Computed values

[DFT (r2SCAN)] Hf6C5O [C2/m]: elastic tensor component C11 = 489 GPa, elastic tensor component C12 = 112 GPa, elastic tensor component C13 = 119 GPa, elastic tensor component C22 = 499 GPa, elastic tensor component C23 = 119 GPa, elastic tensor component C33 = 490 GPa
[DFT (r2SCAN)] BaCaLaBiO6 [P-1]: elastic tensor component C24 = -9.4 GPa, elastic tensor component C25 = -4.1 GPa, elastic tensor component C26 = 4.7 GPa, elastic tensor component C34 = -9.7 GPa, elastic tensor component C35 = 0.1 GPa, elastic tensor component C36 = 9.9 GPa
[DFT (r2SCAN)] rhombohedral ZnTeF₆ [R-3]: elastic tensor component C15 = -3.1 GPa
[DFT (r2SCAN)] orthorhombic V₃Cr₃B₈ [Pmm2]: elastic tensor component C11 = 636 GPa, elastic tensor component C12 = 130 GPa, elastic tensor component C13 = 112 GPa, elastic tensor component C22 = 464 GPa, elastic tensor component C23 = 137 GPa, elastic tensor component C33 = 631 GPa
[DFT (r2SCAN)] monoclinic NH₄GaBP₂O₈(OH) [P2₁/c]: elastic tensor component C44 = 28.0 GPa, elastic tensor component C55 = 30.3 GPa, elastic tensor component C66 = 51.6 GPa, elastic tensor component C15 = 18.0 GPa, elastic tensor component C25 = 15.9 GPa, elastic tensor component C35 = 14.6 GPa
[DFT (r2SCAN)] tetragonal NbMoN [P4/nmm]: elastic tensor component C11 = 562 GPa, elastic tensor component C12 = 204 GPa, elastic tensor component C13 = 169 GPa, elastic tensor component C33 = 533 GPa, elastic tensor component C44 = 136 GPa, elastic tensor component C66 = 237 GPa
[DFT (r2SCAN)] monoclinic Sr₃Ag₂Si₄ [C2/m]: elastic tensor component C11 = 89.5 GPa, elastic tensor component C12 = 41.8 GPa, elastic tensor component C13 = 38.0 GPa, elastic tensor component C22 = 112 GPa, elastic tensor component C23 = 43.4 GPa, elastic tensor component C33 = 103 GPa
[DFT (r2SCAN)] tetragonal Y₂Rh₄GaGe₃ [P-4m2]: elastic tensor component C11 = 188 GPa, elastic tensor component C12 = 127 GPa, elastic tensor component C13 = 134 GPa, elastic tensor component C33 = 195 GPa, elastic tensor component C44 = 41.6 GPa, elastic tensor component C66 = 48.6 GPa
[r²SCAN+rVV10] triclinic C₇H₈N₂O₄S [P-1]: elastic tensor component C24 = 0.7 GPa, elastic tensor component C25 = 2.1 GPa, elastic tensor component C26 = 4.6 GPa, elastic tensor component C34 = -1.5 GPa, elastic tensor component C35 = 8.3 GPa, elastic tensor component C36 = -0.9 GPa
[DFT (r2SCAN)] L12 CuAu₃: elastic tensor component C11 = 178 GPa, elastic tensor component C12 = 143 GPa, elastic tensor component C44 = 38.0 GPa
[DFT (r2SCAN)] orthorhombic BaAg₆O₄ [Pnna]: elastic tensor component C11 = 70.5 GPa, elastic tensor component C12 = 47.9 GPa, elastic tensor component C13 = 53.7 GPa, elastic tensor component C22 = 79.3 GPa, elastic tensor component C23 = 50.6 GPa, elastic tensor component C33 = 79.4 GPa
[r²SCAN+U] monoclinic Ga₂TiF₈ [C2/m] (remark: elastically unstable): elastic tensor component C44 = -2.8 GPa, elastic tensor component C55 = 28.2 GPa, elastic tensor component C66 = 12.9 GPa, elastic tensor component C15 = -25.8 GPa, elastic tensor component C25 = -2.4 GPa, elastic tensor component C35 = -30.4 GPa
[DFT (r2SCAN)] triclinic Al₈Ta₆O₂₇F [P1]: elastic tensor component C44 = 99.6 GPa, elastic tensor component C55 = 107 GPa, elastic tensor component C66 = 123 GPa, elastic tensor component C14 = 2.0 GPa, elastic tensor component C15 = 5.0 GPa, elastic tensor component C16 = 3.4 GPa
[DFT (r2SCAN)] tetragonal Mg₃TiNi₄ [P4/mmm]: elastic tensor component C11 = 153 GPa, elastic tensor component C12 = 92.9 GPa, elastic tensor component C13 = 85.0 GPa, elastic tensor component C33 = 132 GPa, elastic tensor component C44 = 71.5 GPa, elastic tensor component C66 = 70.5 GPa
[r²SCAN+U] triclinic CuMn₂(PO₄)₂ [P-1]: elastic tensor component C44 = 37.1 GPa, elastic tensor component C55 = 33.3 GPa, elastic tensor component C66 = 48.3 GPa, elastic tensor component C14 = -20.4 GPa, elastic tensor component C15 = 25.4 GPa, elastic tensor component C16 = -10.4 GPa
[DFT (r2SCAN)] orthorhombic Sc₂SbSe [Pnma]: elastic tensor component C11 = 134 GPa, elastic tensor component C12 = 46.9 GPa, elastic tensor component C13 = 58.4 GPa, elastic tensor component C22 = 116 GPa, elastic tensor component C23 = 48.7 GPa, elastic tensor component C33 = 132 GPa